DFT results

We ran DFT (LDA) on RbZnP (space group P63/mmc) and found that its electron effective mass is 0.36 electron masses.